Calculated properties

B1WC gives Ba₄Hf₃O₁₀ in I4/mmm, #139 a calculated band gap of 4.99 eV.